Calculated properties

r2SCAN with spin–orbit coupling predicts that n-type conduction in Hf2TiO6 (hafnium titanium oxide) (P4_2/mnm) has a Seebeck coefficient (1e+18 cm⁻³ doping, 900 K) of -878 μV K⁻¹, a Seebeck coefficient (1e+19 cm⁻³ doping, 900 K) of -679 μV K⁻¹, a Seebeck coefficient (1e+20 cm⁻³ doping, 900 K) of -481 μV K⁻¹ and a Seebeck coefficient (1e+21 cm⁻³ doping, 900 K) of -281 μV K⁻¹.